DFT results

Within DFT (PBE), half-Heusler GaPtTa is found to have a cell volume (Z = 4) of 222.6 Å³.

Within DFT (r2SCAN), K₄PdSn₄ (F-43m) is found to have a unit cell volume of 1166 Å³ and a number of atoms in the cell of 36.